First-principles data

At the r2SCAN with HSE06 band edges level, a N substitutional on O in Rb₂Li₂SiO₄ (P1̄) (Wyckoff 2i, x = 0.14, y = 0.36, z = 0.61, growth conditions giving the defect its lowest formation energy) shows a formation energy with Fermi level at valence band top (charge +2) of 0.65 eV, a formation energy with Fermi level at valence band top (charge +1) of 1.02 eV, a formation energy with Fermi level at valence band top (charge 0) of 1.80 eV and a formation energy with Fermi level at valence band top (charge -1) of 4.71 eV.

At the r2SCAN with HSE06 band edges level, H at an interstitial site in TiFeRhAl (F4̄3m) (at the allowed chemical potentials that minimize its formation energy) shows a formation energy with Fermi level at valence band top (charge +1) of 0.92 eV and a formation energy with Fermi level at valence band top (charge 0) of 2.21 eV.

According to r2SCAN+rVV10 with HSE06 band edges, a S substitutional on As in CdAs₂ (I4₁22) (at the allowed chemical potentials that minimize its formation energy) (remark: further charges may be stable) has a formation energy with Fermi level at valence band top (charge +1) of 0.53 eV, a formation energy with Fermi level at valence band top (charge 0) of 1.45 eV and a formation energy with Fermi level at valence band top (charge -1) of 3.15 eV.

According to r2SCAN with HSE06 band edges, a P substitutional on Se in marcasite-type FeSe₂ (at the allowed chemical potentials that minimize its formation energy) (remark: further charges may be stable) has a formation energy with Fermi level at valence band top (charge 0) of 0.60 eV and a formation energy with Fermi level at valence band top (charge -1) of 1.33 eV.

At the r2SCAN with HSE06 band edges level, a Ce substitutional on Zn in ZnInGaO₄ (R3m) (at the allowed chemical potentials that minimize its formation energy) (remark: further charges may be stable) shows a formation energy with Fermi level at valence band top (charge +2) of -3.64 eV.

According to r2SCAN with HSE06 band edges, H at an interstitial site in Sr₃CaO₄ (Cmmm) (at the allowed chemical potentials that minimize its formation energy) has a formation energy with Fermi level at valence band top (charge +1) of -1.35 eV and a formation energy with Fermi level at valence band top (charge -1) of 5.37 eV.

At the r2SCAN with HSE06 band edges level, a Ti vacancy in Mg₃ZrTi₂N₆ (C2/m) (at the allowed chemical potentials that minimize its formation energy) (remark: further charges may be stable; By its imaginary polar vibration the perfect crystal would distort at 0 K, and these numbers are for the undistorted form) shows a formation energy with Fermi level at valence band top (charge +2) of 4.79 eV, a formation energy with Fermi level at valence band top (charge +1) of 5.93 eV and a formation energy with Fermi level at valence band top (charge -4) of 8.71 eV.

At the r2SCAN with HSE06 band edges level, a Se vacancy in Zn₄Se₃S (P4̄3m) (at the allowed chemical potentials that minimize its formation energy) (remark: further charges may be stable) shows a formation energy with Fermi level at valence band top (charge +2) of -0.56 eV, a formation energy with Fermi level at valence band top (charge 0) of 2.25 eV, a formation energy with Fermi level at valence band top (charge -1) of 4.61 eV and a formation energy with Fermi level at valence band top (charge -2) of 6.86 eV.

At the r2SCAN+rVV10 with HSE06 band edges level, a Sb substitutional on Se in beta-GaSe (at the allowed chemical potentials that minimize its formation energy) shows a formation energy with Fermi level at valence band top (charge +1) of 1.92 eV, a formation energy with Fermi level at valence band top (charge 0) of 1.33 eV and a formation energy with Fermi level at valence band top (charge -1) of 1.58 eV.

At the r2SCAN with HSE06 band edges level, an O self-interstitial in wolframite-type ScNbO₄ (at the allowed chemical potentials that minimize its formation energy) shows a formation energy with Fermi level at valence band top (charge +1) of 1.42 eV, a formation energy with Fermi level at valence band top (charge 0) of 2.70 eV, a formation energy with Fermi level at valence band top (charge -1) of 5.52 eV and a formation energy with Fermi level at valence band top (charge -2) of 7.60 eV.

According to r2SCAN with HSE06 band edges, an O substitutional on P in Ga₈As₇P (F4̄3m) (at the allowed chemical potentials that minimize its formation energy) has a formation energy with Fermi level at valence band top (charge +1) of 1.83 eV, a formation energy with Fermi level at valence band top (charge 0) of 2.56 eV and a formation energy with Fermi level at valence band top (charge -1) of 3.57 eV.

At the r2SCAN with HSE06 band edges level, a Cu-on-Na antisite defect in NaCuZrS₃ (Cmcm) (at the allowed chemical potentials that minimize its formation energy) shows a formation energy with Fermi level at valence band top (charge 0) of 0.17 eV.

At the r2SCAN with HSE06 band edges level, a Br substitutional on Se in RhSbSe (P2₁3) (at the allowed chemical potentials that minimize its formation energy) (remark: further charges may be stable) shows a formation energy with Fermi level at valence band top (charge +1) of 0.40 eV and a formation energy with Fermi level at valence band top (charge 0) of 1.54 eV.

At the r2SCAN with HSE06 band edges level, a Si substitutional on O in bixbyite In₂O₃ (at the allowed chemical potentials that minimize its formation energy) (remark: further charges may be stable) shows a formation energy with Fermi level at valence band top (charge +4) of -5.23 eV.

According to r2SCAN with HSE06 band edges, a Ga vacancy in Ba₄Ga₂O₇ (P2₁/c) (Wyckoff site 4e at 0.07, 0.07, 0.2, growth conditions giving the lowest defect formation energy) has a formation energy with Fermi level at valence band top (charge +3) of -0.41 eV, a formation energy with Fermi level at valence band top (charge +2) of 0.00 eV, a formation energy with Fermi level at valence band top (charge +1) of 0.96 eV, a formation energy with Fermi level at valence band top (charge 0) of 2.47 eV, a formation energy with Fermi level at valence band top (charge -1) of 4.08 eV and a formation energy with Fermi level at valence band top (charge -2) of 6.67 eV.

According to r2SCAN+rVV10 with HSE06 band edges, a Si-on-Se antisite defect in olivine-type Ca₂SiSe₄ (Wyckoff 8d, x = 0.17, y = 0.54, z = 0.26, optimal growth conditions for forming this defect) (remark: further charges may be stable) has a formation energy with Fermi level at valence band top (charge +4) of 0.44 eV, a formation energy with Fermi level at valence band top (charge +3) of 1.11 eV, a formation energy with Fermi level at valence band top (charge +2) of 1.31 eV, a formation energy with Fermi level at valence band top (charge +1) of 2.22 eV, a formation energy with Fermi level at valence band top (charge 0) of 3.55 eV and a formation energy with Fermi level at valence band top (charge -1) of 5.89 eV.

At the r2SCAN+rVV10 with HSE06 band edges level, Li on Ca's site in CaAl2Te4 (P4/nbm) (in the growth that favours it most) shows a formation energy with Fermi level at valence band top (charge 0) of 1.30 eV and a formation energy with Fermi level at valence band top (charge -1) of 1.34 eV.

According to r2SCAN with HSE06 band edges, a Sn vacancy in MgBeSn₂P₄ (I4̄) (Wyckoff 2d, x = 0, y = 0.5, z = 0.75, most favourable chemical potentials for this defect) (remark: further charges may be stable) has a formation energy with Fermi level at valence band top (charge -4) of 9.95 eV.

At the r2SCAN with HSE06 band edges level, a Sb substitutional on Sn in Nb₂NiRuSn₂ (I4̄2d) (at the allowed chemical potentials that minimize its formation energy) (remark: further charges may be stable) shows a formation energy with Fermi level at valence band top (charge +1) of -0.47 eV and a formation energy with Fermi level at valence band top (charge 0) of 0.10 eV.

According to r2SCAN with HSE06 band edges, a Eu substitutional on Sn in Be₂SnSiAs₄ (I4̄) (at the allowed chemical potentials that minimize its formation energy) has a formation energy with Fermi level at valence band top (charge +1) of 2.69 eV, a formation energy with Fermi level at valence band top (charge 0) of 2.80 eV, a formation energy with Fermi level at valence band top (charge -1) of 3.23 eV, a formation energy with Fermi level at valence band top (charge -2) of 4.26 eV and a formation energy with Fermi level at valence band top (charge -3) of 6.30 eV.

According to r2SCAN with HSE06 band edges, a Ni substitutional on Zn in Hg₂ZnS₃ (Cmc2₁) (at the allowed chemical potentials that minimize its formation energy) (remark: further charges may be stable) has a formation energy with Fermi level at valence band top (charge +4) of 0.86 eV, a formation energy with Fermi level at valence band top (charge +3) of 0.74 eV, a formation energy with Fermi level at valence band top (charge +2) of 0.17 eV, a formation energy with Fermi level at valence band top (charge +1) of -0.11 eV, a formation energy with Fermi level at valence band top (charge 0) of 0.28 eV and a formation energy with Fermi level at valence band top (charge -1) of 1.88 eV.

At the r2SCAN with HSE06 band edges level, a Zn self-interstitial in Zn₃BeO₄ (Pmn2₁) (at the allowed chemical potentials that minimize its formation energy) (remark: further charges may be stable) shows a formation energy with Fermi level at valence band top (charge 0) of 5.10 eV.

At the r2SCAN+rVV10 with HSE06 band edges level, Cu at an interstitial site in Sn(PF₆)F (P1) (at the allowed chemical potentials that minimize its formation energy) (remark: further charges may be stable) shows a formation energy with Fermi level at valence band top (charge +3) of -3.28 eV, a formation energy with Fermi level at valence band top (charge +2) of -2.76 eV, a formation energy with Fermi level at valence band top (charge +1) of -1.23 eV, a formation energy with Fermi level at valence band top (charge 0) of 3.42 eV and a formation energy with Fermi level at valence band top (charge -1) of 7.33 eV.

According to r2SCAN with HSE06 band edges, H at an interstitial site in SrCuSbOSe₂ (P2₁/m) (at the allowed chemical potentials that minimize its formation energy) (remark: further charges may be stable) has a formation energy with Fermi level at valence band top (charge +1) of 0.56 eV, a formation energy with Fermi level at valence band top (charge 0) of 1.86 eV and a formation energy with Fermi level at valence band top (charge -1) of 3.04 eV.

At the r2SCAN with HSE06 band edges level, a Zn-on-S antisite defect in MgZn₄S₅ (P3m1) (growth environment in which the defect forms most readily, lattice site 1b (1/3, 2/3, 0.82)) shows a formation energy with Fermi level at valence band top (charge +2) of -0.64 eV, a formation energy with Fermi level at valence band top (charge +1) of 1.04 eV, a formation energy with Fermi level at valence band top (charge 0) of 3.04 eV, a formation energy with Fermi level at valence band top (charge -1) of 5.92 eV and a formation energy with Fermi level at valence band top (charge -2) of 9.37 eV.

At the r2SCAN+rVV10 with HSE06 band edges level, a Mg substitutional on Ga in Ga₄Sb₃As (P4̄3m) (at the allowed chemical potentials that minimize its formation energy) shows a formation energy with Fermi level at valence band top (charge 0) of 0.88 eV and a formation energy with Fermi level at valence band top (charge -1) of 0.90 eV.

According to r2SCAN+rVV10 with HSE06 band edges, a Ni substitutional on Ge in SnGeTe₂ (R3m) (at the allowed chemical potentials that minimize its formation energy) has a formation energy with Fermi level at valence band top (charge 0) of 0.68 eV and a formation energy with Fermi level at valence band top (charge -2) of 0.96 eV.

According to r2SCAN with HSE06 band edges, a N substitutional on Se in Cu₂ZnSiSe₄ (Pmn2₁) (2a site at x = 0, y = 0.68, z = 0.35, growth conditions giving the lowest defect formation energy) (remark: further charges may be stable) has a formation energy with Fermi level at valence band top (charge 0) of 2.73 eV and a formation energy with Fermi level at valence band top (charge -1) of 3.11 eV.

At the r2SCAN with HSE06 band edges level, a Cl substitutional on O in cuspidine-type Pr₄Ga₂O₉ (Wyckoff site 4e at 0.42, 0.0, 0.11, growth conditions giving the lowest defect formation energy) shows a formation energy with Fermi level at valence band top (charge +1) of -2.33 eV and a formation energy with Fermi level at valence band top (charge -1) of 6.20 eV.

According to r2SCAN with HSE06 band edges, a Zn-on-Zr antisite defect in wurtsalt ZnZrN₂ (in equilibrium with the host's decomposition products) (remark: further charges may be stable) has a formation energy with Fermi level at valence band top (charge -2) of 4.57 eV.

At the r2SCAN with HSE06 band edges level, interstitial N in LiBa2ReN4 (P21/m) (in the growth that favours it most) shows a formation energy with Fermi level at valence band top (charge +1) of 1.29 eV, a formation energy with Fermi level at valence band top (charge 0) of 2.57 eV and a formation energy with Fermi level at valence band top (charge -1) of 4.74 eV.

According to r2SCAN with HSE06 band edges, an Al substitutional on Zr in antiferroelectric PbZrO₃ (at the allowed chemical potentials that minimize its formation energy) has a formation energy with Fermi level at valence band top (charge -1) of 2.24 eV.